Calculations on Al on Zr's site in Ba2Zr7O16 (R-3) (site 18f at 0.0 0.37 0.88) with r2SCAN with HSE06 band edges (remark: further charges may be stable) yield a ZPL position for electron capture by a center of charge 0 of 4.32 eV, a relaxation energy for electron capture in charge state 0 of 1.88 eV, a mean phonon energy ħω for electron capture at q = 0 of 50 meV, a lower bound on the electron–phonon coupling strength (Huang–Rhys S) for electron capture at defect charge 0 of 37.5, a classical activation energy for non-radiative electron capture by a centre of charge 0 of 0.79 eV and a luminescence band maximum for radiative capture of an electron by the defect with charge 0 of 2.44 eV.
With r2SCAN+rVV10 with HSE06 band edges, we obtain for S vacancy in 2H-WS2 (P63/mmc) a zero-phonon line for hole capture in charge state -1 of 1.23 eV, a reorganization energy for hole capture by the q = -1 defect of 0.11 eV, an avg. phonon energy (h⁺ capture at q = -1) of 23 meV and an Eem (radiative h⁺ capture, initial charge -1) of 1.13 eV.
With r2SCAN with HSE06 band edges, we obtain for Cl_O in alpha-tellurium dioxide (P4_12_12, No. 92) a zero-phonon line for hole capture in charge state -1 of 2.84 eV, a reorganization energy for hole capture by the q = -1 defect of 0.96 eV, an avg. phonon energy (h⁺ capture at q = -1) of 44 meV, a classical barrier for nonradiative hole capture in charge state -1 of 0.92 eV, an Eem (radiative h⁺ capture, initial charge -1) of 1.88 eV and a luminescence band width at room temperature for capture of a hole by the defect with charge -1 of 0.58 eV.
Calculations on Zr_Y in AlB6O18Sr6Y (R-3, No. 148) with r2SCAN with HSE06 band edges yield a zero-phonon line for hole capture in charge state 0 of 5.29 eV, a reorganization energy for hole capture by the q = 0 defect of 1.30 eV, an avg. phonon energy (h⁺ capture at q = 0) of 84 meV, a lower bound on the electron–phonon coupling strength (Huang–Rhys S) for hole capture at defect charge 0 of 15.5, a classical barrier for nonradiative hole capture in charge state 0 of 3.05 eV and an Eem (radiative h⁺ capture, initial charge 0) of 3.99 eV.
Calculations on Al_Ge in GeN6Sr7 (Pbcn, No. 60) with r2SCAN with HSE06 band edges yield a ZPL position for electron capture by a center of charge 0 of 1.55 eV, a relaxation energy for electron capture in charge state 0 of 0.57 eV, a mean phonon energy ħω for electron capture at q = 0 of 48 meV, a lower bound on the electron–phonon coupling strength (Huang–Rhys S) for electron capture at defect charge 0 of 12.0, a classical activation energy for non-radiative electron capture by a centre of charge 0 of 0.42 eV and a luminescence band maximum for radiative capture of an electron by the defect with charge 0 of 0.98 eV.